First-principles data

* Tl3SbO7 [Cmcm]: DFT-r2SCAN calculated band gap 0.0 eV
* cobalt digermanide [Cmce]: DFT-r2SCAN superconducting T_c for a Coulomb pseudopotential of 0.10 0.00 K, superconducting T_c for a Coulomb pseudopotential of 0.16 0.00 K
* Ga3InO6 [P-1], N_O defect, 2i site at (0.46, 0.35, 0.93), under the growth conditions most favorable for the defect: r2SCAN with HSE06 band edges defect formation energy ΔH_D,q (q = +1, E_F = E_V) 1.83 eV, defect formation energy ΔH_D,q (q = 0, E_F = E_V) 2.90 eV, defect formation energy ΔH_D,q (q = -1, E_F = E_V) 4.77 eV
* Au(001)/SnO2(110): r2SCAN+rVV10 with HSE06 band edges barrier height Φ_Bn 0.0261 eV; vs experimental value: Au on SnO2: Schottky barrier for electrons = 0.98 eV (298 K, photoresponse)
* IGZO [P2/m], v_O–N_O center, ordered alloy: PBE0 (remark: the host may rearrange around N_O–v_O(+7); N_O–v_O(+7) may not be converged; N_O–v_O(+6) may not be converged) (7+/6+) charge transition level above the VBM 0.53 eV
* Ga2GeTe [Pmn21]: MACE-MPA-0 (machine-learned potential) compression modulus 40 GPa
* single-layer Sb2Te3 in contact with Ru(0001): r2SCAN+rVV10 (remark: the sheet didn't stay whole) unrelaxed W_sep 2.10 J/m², equilibrium interlayer distance d_eq 2.30 Å, WF of the contact 4.97 eV, vacuum level shift on adding the 2D layer -0.578 eV
* Cr2Sr2BaO8 [C2]: r2SCAN+U DOS effective mass m_d* of the conduction band 10 m_e, electron effective density of states (Nc) at 300 K 8.1e+20 cm⁻³, separation between the lowest conduction band and the next one of the same spin 0.00 eV, opposite-spin CB edge relative to the overall CB minimum 0.87 eV, valence-band hole effective mass 6.2 m_e, m_h* (DOS) 5.4 m_e
* InLaCa2Te4 [P2/m]: r2SCAN+rVV10 rms displacement u_rms of Ca along [100] at T = 298 K 0.121 Å, √⟨u_b²⟩ of Ca at 298 K 0.113 Å, rms thermal displacement of Ca atoms parallel to c at 298 K 0.123 Å, rms displacement u_rms of La along [100] at T = 298 K 0.107 Å, √⟨u_b²⟩ of La at 298 K 0.095 Å, rms thermal displacement of La atoms parallel to c at 298 K 0.113 Å
* LiNbO2 [P63/mmc], at 600 K: DFT-r2SCAN lattice thermal conductivity 8.5 W/m·K, lattice thermal conductivity without isotope scattering 8.6 W/m·K, κ_ph with boundary scattering for 100 nm grains 7.5 W/m·K, phonon thermal diffusivity 2.1 mm²/s, C_V per unit volume 4.02 MJ/(m³ K), specific-heat-weighted anharmonic phonon linewidth in percent of frequency 4.5
* Rh2MgP [Pnma]: DFT-r2SCAN electronic DOS at the Fermi energy 0.37 per eV per atom
* HfPd6Au2 [C2/m]: DFT-r2SCAN interband ε_2 averaged over 800–2500 nm 47
* AlGa2As3 [C222]: optB86b-vdW calculated direct band gap 0.853 eV
* SbNS2F6 [C2/m], pressure: 2 GPa: HSE06+D3 calculated direct band gap 3.530 eV
* Sn3Rh2 [P63/mmc]: DFT-r2SCAN mean Bader effective charge Q_B of Rh -0.83 e, mean Bader effective charge Q_B of Sn 0.56 e
* UCu2Sr2S5 [C2/m]: r2SCAN and HSE06 ion-clamped dielectric constant 6.10, ε_ion 8.09, index of refraction 2.47, refractive index anisotropy (Δn) 0.232, sub-bandgap reflectance 0.180, α_el 32.7 Å³ per formula unit
* AlNb4C2As [P-6m2]: DFT-r2SCAN interband imaginary permittivity ε″ at 3 eV 18, interband imaginary permittivity ε″ at 5 eV 9.3
* Ga6Ti5Sc [C2/m]: DFT-r2SCAN average atomic basin volume of scandium from Bader analysis 11.2 Å3, average atomic basin volume of titanium from Bader analysis 12.2 Å3, average atomic basin volume of gallium from Bader analysis 19.9 Å3
* α-quartz germanium dioxide [P3121], v_Ge–Si_Ge center: DFT-r2SCAN (remark: Si_Ge–v_Ge(-4) may not be converged; Si_Ge–v_Ge can rearrange into a lower defect; v_Ge(-4) may not be converged; v_Ge can rearrange into a lower defect) association energy (positive means attraction) for Si_Ge (q = 0) + v_Ge (q = -4) ⇌ (Si_Ge–v_Ge) (q = -4) -0.39 eV
* Ga2Zr3Hf [Fmm2]: DFT-r2SCAN compression modulus 115 GPa
* InAsTe3 [P21/m]: r2SCAN+rVV10 shear modulus 17 GPa, Young's modulus 43 GPa
* MgAg2GeSe4 [P1]: DFT-r2SCAN theoretical density 5.047 g/cm³, average nearest-neighbour interatomic distance 2.462 Å, lattice parameter a 7.217 Å, b-axis length 7.253 Å, length of lattice vector c 8.374 Å
* perovskite sodium uranate(V), (100) surface, 2 O termination above NaO: r2SCAN+U surface energy σ 1.1 J/m²
* KCmTe4 [P4/nbm]: r2SCAN+rVV10 bandgap calculated with spin–orbit coupling (SOC) 0.44 eV